First-principles data

G₀W₀@r2SCAN run on LiCa3Mg5P5S (P3m1) finished: one-shot GW gap E_g to which the spectrum is adjusted = 2.68 eV, theoretical G₀W₀ quasiparticle band gap = 2.68 eV